YTa3N6 in P21/m, B interstitial (B_i) by r²SCAN (remark: may include the filling of a band) → binding energy of a single interstitial B atom 0.53 eV
ordered FeGe0.5Si0.5 in P4/mmm, B interstitial (B_i) by r²SCAN → binding energy of a single interstitial B atom -2.36 eV, ΔV_rel(B_i) 14.7 Å^3, B-induced change in net cell magnetic moment (one atom added) 4.41 μ_B